DFT results

[r2SCAN+U] monoclinic vanadyl arsenate (space group Cc): conventional cell volume (28 atoms) = 349.7 Å³